Calculated properties

Compound	Symmetry	Case	Functional	Calculated E_gap [eV]	experimental value
Mg5Pt4Cu	P4/mmm, #123	-	r2SCAN	0.00	-
ordered BaHf0.25Ti0.75O3	I4mm, #107	-	HSE06	3.61	-
TlLa4Se3	I4/mmm, #139	-	r2SCAN	0.00	-
Rb3Au3Bi2	R-3m, #166	-	HSE06	1.36	-
MgHfZn	P4/nmm, #129	(100) surface, d_slab = 6.4 Å	HSEsol+SOC	0.00	-
rock-salt cadmium monosulfide	-	-	HSE03	1.03	CdS (P63mc): band gap = 2.4 eV (bulk)
Mg2FeO4	Fd-3m	-	r2SCAN+U	0.00	-
CuCoAs2O7	P1, #1	-	HSE06	2.66	-